[DFT (r2SCAN)] tetragonal BaS5Sr4 (I4/mmm): unit cell volume = 576.0 Å³, number of formula units Z = 2, volume per atom = 28.80 Å³
[B3LYP] SnSi15S32 (I-4): cell volume = 2343 Å³, number of atoms in the cell = 96
[DFT (LDA)] tetragonal ordered Mg0.6Zn0.4Te (I-4m2): unit cell volume (20 atoms) = 613.5 Å³
[DFT (r2SCAN)] rhombohedral Be3Mn4S6Se (R3m): cell volume V (hexagonal axes, Z = 3) = 806.7 Å³, volume per atom = 19.21 Å³
[r²SCAN+U] Li3Co2GaO6 (C2/m): volume of the conventional unit cell = 197.8 Å³, number of atoms in the cell = 24
[DFT (PBEsol)] SrNa2SeS (C2/m): cell volume V = 513.6 Å³, number of formula units Z = 4
[r²SCAN+U] GaAl2CrO6 (R3): unit cell volume (hexagonal axes, Z = 6) = 544.8 Å³
[optB88-vdW] trigonal Nb2SSiTe (P3m1): cell volume V (5 atoms) = 107.0 Å³, volume per atom = 21.40 Å³
[hybrid DFT (HSE06)] Al2TeSe4 (I4/m): volume of the unit cell (Z = 2) = 377.3 Å³
[DFT (r2SCAN)] hexagonal Li7NO2 (P63/mmc): conventional cell volume = 164.8 Å³, number of atoms in the cell = 20
[PET-OMAD-S (machine-learned potential)] tetragonal Al2Cu (I41/amd): unit cell volume (Z = 4) = 176.2 Å³, volume per atom = 14.68 Å³
[DFT (r2SCAN)] monoclinic Fe4MnS4Y (P2/m): cell volume V = 158.8 Å³, number of formula units Z = 1
[r²SCAN+D4] monoclinic C14H8Te2 (P21/c): volume of the conventional unit cell (Z = 2) = 624.0 Å³
[MACE-MPA-0 (machine-learned potential)] orthorhombic HfSe4Sn (Imma): volume of the conventional unit cell (Z = 4) = 668.9 Å³
[r²SCAN+rVV10] rhombohedral As3S6Sc (R-3m): unit cell volume (hexagonal axes) = 582.3 Å³, number of atoms in the cell = 30, volume per atom = 19.41 Å³
[DFT (PBEsol)] monoclinic H2NiRh (C2/m): cell volume (Z = 4) = 114.4 Å³
[DFT (r2SCAN)] monoclinic N5Ti6 (C2/m): unit-cell volume = 226.8 Å³, number of formula units Z = 2
[SevenNet-0 (machine-learned potential)] rhombohedral Au6GeRb2Sn (R3m): unit cell volume (hexagonal axes) = 829.2 Å³, number of formula units Z = 3
[DFT (r2SCAN)] perovskite CsCaH3 (Pm-3m): unit cell volume = 97.55 Å³, number of atoms in the cell = 5
[r²SCAN+rVV10] triclinic MoO5Pt (P-1): unit cell volume (Z = 2) = 154.7 Å³
[vdW-DF3-opt2] monoclinic ordered Rb0.75K0.25I2 (Cm): unit cell volume (24 atoms) = 1154 Å³
[hybrid DFT (HSE06)] orthorhombic CaIrZn (Imma): cell volume = 217.2 Å³, number of atoms in the cell = 12, volume per atom = 18.10 Å³
[DFT (r2SCAN)] orthorhombic Ag5Ba6Ga (Immm): cell volume = 817.4 Å³, number of atoms in the cell = 24
[DFT (LDA)] Mo4AuGeC2 (P-6m2): volume of the conventional unit cell = 104.7 Å³, number of atoms in the cell = 8